Computed values

With r²SCAN, we obtain for K₂O₁₁P₄ (Fdd2) a ρ_calc of 2.27 g/cc and an atomization energy per atom of 5.04 eV atom⁻¹.
Calculations on BGdLi₃Rh₅ (P2/m) with r²SCAN yield a net spin moment of 0.61 μ_B/atom.